Simulation summary

[r²SCAN] monoclinic Zn2Rh2Mg (C2/m): bare conduction-electron plasma energy E_p = 4.70 eV, smallest principal Drude plasma energy ħω_p = 4.58 eV, lowest plasmon energy = 15.36 eV, localized surface plasmon resonance quality factor −ε_1/ε_2 at 633 nm = 0.27, percentage of solar radiation absorbed by an opaque slab = 38 %, light transmittance τ_v of a 10 nm layer = 26 %
[r²SCAN] orthorhombic Al2In3Y3 (Cmcm): bare conduction-electron plasma energy E_p = 2.64 eV, smallest principal Drude plasma energy ħω_p = 2.40 eV, lowest plasmon energy = 12.86 eV, percentage of solar radiation absorbed by an opaque slab = 45 %, light transmittance τ_v of a 10 nm layer = 26 %, width of the hyperbolic frequency range = 0.00 eV
[r²SCAN] ScHfRu (Amm2): bare conduction-electron plasma energy E_p = 3.80 eV, smallest principal Drude plasma energy ħω_p = 3.14 eV, lowest plasmon energy = 13.69 eV, percentage of solar radiation absorbed by an opaque slab = 46 %, light transmittance τ_v of a 10 nm layer = 23 %, width of the hyperbolic frequency range = 0.00 eV
[r²SCAN] tetragonal RhRuBaGe2 (I-4m2): bare conduction-electron plasma energy E_p = 3.49 eV, smallest principal Drude plasma energy ħω_p = 3.01 eV, lowest plasmon energy = 12.35 eV, percentage of solar radiation absorbed by an opaque slab = 53 %, light transmittance τ_v of a 10 nm layer = 31 %, width of the hyperbolic frequency range = 0.00 eV
[r²SCAN] orthorhombic Ru4TiZr3 (Pmmm): bare conduction-electron plasma energy E_p = 4.67 eV, smallest principal Drude plasma energy ħω_p = 4.48 eV, lowest plasmon energy = 12.14 eV, percentage of solar radiation absorbed by an opaque slab = 44 %, light transmittance τ_v of a 10 nm layer = 17 %, width of the hyperbolic frequency range = 0.00 eV
[r²SCAN] monoclinic Al2Au5Ag2 (C2/m): bare conduction-electron plasma energy E_p = 6.63 eV, smallest principal Drude plasma energy ħω_p = 5.40 eV, localized surface plasmon resonance quality factor −ε_1/ε_2 at 633 nm = 1.2, percentage of solar radiation absorbed by an opaque slab = 23 %, light transmittance τ_v of a 10 nm layer = 28 %, width of the hyperbolic frequency range = 0.00 eV
[r²SCAN] orthorhombic Al2PtHf (Cmcm): bare conduction-electron plasma energy E_p = 4.16 eV, smallest principal Drude plasma energy ħω_p = 3.90 eV, lowest plasmon energy = 18.44 eV, localized surface plasmon resonance quality factor −ε_1/ε_2 at 633 nm = 0.00, percentage of solar radiation absorbed by an opaque slab = 44 %, light transmittance τ_v of a 10 nm layer = 21 %
[r2SCAN+rVV10] rhombohedral TaBS (R-3m): bare conduction-electron plasma energy E_p = 2.96 eV, smallest principal Drude plasma energy ħω_p = 0.32 eV, lowest plasmon energy = 23.03 eV, percentage of solar radiation absorbed by an opaque slab = 55 %, light transmittance τ_v of a 10 nm layer = 39 %, width of the hyperbolic frequency range = 0.01 eV
[r²SCAN] hexagonal Al3OsSc3Si2 (P-62m): bare conduction-electron plasma energy E_p = 2.12 eV, smallest principal Drude plasma energy ħω_p = 1.93 eV, lowest plasmon energy = 16.91 eV, percentage of solar radiation absorbed by an opaque slab = 50 %, light transmittance τ_v of a 10 nm layer = 23 %, width of the hyperbolic frequency range = 0.00 eV
[r²SCAN] BaLaN4 (C2): bare conduction-electron plasma energy E_p = 4.61 eV, smallest principal Drude plasma energy ħω_p = 2.49 eV, lowest plasmon energy = 2.84 eV, optical transparency window width ΔE above the plasmon = 0.00 eV, localized surface plasmon resonance quality factor −ε_1/ε_2 at 633 nm = 2.2, percentage of solar radiation absorbed by an opaque slab = 39 %
[r²SCAN] YZnAl2 (Cmcm): bare conduction-electron plasma energy E_p = 4.04 eV, smallest principal Drude plasma energy ħω_p = 3.85 eV, lowest plasmon energy = 14.17 eV, percentage of solar radiation absorbed by an opaque slab = 41 %, light transmittance τ_v of a 10 nm layer = 20 %, width of the hyperbolic frequency range = 0.00 eV
[r²SCAN] rhombohedral ZrNaS2 (R-3m): bare conduction-electron plasma energy E_p = 3.93 eV, smallest principal Drude plasma energy ħω_p = 1.28 eV, lowest plasmon energy = 1.81 eV, interband absorption edge = 2.59 eV, optical transparency window width ΔE above the plasmon = 0.78 eV, percentage of solar radiation absorbed by an opaque slab = 60 %
[r²SCAN] BaLaAgSi3 (Fmmm): bare conduction-electron plasma energy E_p = 2.37 eV, smallest principal Drude plasma energy ħω_p = 1.82 eV, lowest plasmon energy = 12.11 eV, percentage of solar radiation absorbed by an opaque slab = 56 %, light transmittance τ_v of a 10 nm layer = 26 %, width of the hyperbolic frequency range = 0.00 eV
[r²SCAN] triclinic Al2Ga5Zn (P-1): bare conduction-electron plasma energy E_p = 10.69 eV, smallest principal Drude plasma energy ħω_p = 10.21 eV, lowest plasmon energy = 14.27 eV, localized surface plasmon resonance quality factor −ε_1/ε_2 at 633 nm = 3.4, percentage of solar radiation absorbed by an opaque slab = 7 %, light transmittance τ_v of a 10 nm layer = 8 %
[r²SCAN] tetragonal In7Ir2Zr (I4/mmm): bare conduction-electron plasma energy E_p = 4.47 eV, smallest principal Drude plasma energy ħω_p = 3.37 eV, lowest plasmon energy = 13.17 eV, percentage of solar radiation absorbed by an opaque slab = 42 %, light transmittance τ_v of a 10 nm layer = 25 %, width of the hyperbolic frequency range = 0.00 eV
[r²SCAN] rhombohedral Sn2Ag2Mg2Sr (R-3m): bare conduction-electron plasma energy E_p = 3.89 eV, smallest principal Drude plasma energy ħω_p = 3.14 eV, lowest plasmon energy = 11.41 eV, percentage of solar radiation absorbed by an opaque slab = 52 %, light transmittance τ_v of a 10 nm layer = 22 %, width of the hyperbolic frequency range = 0.00 eV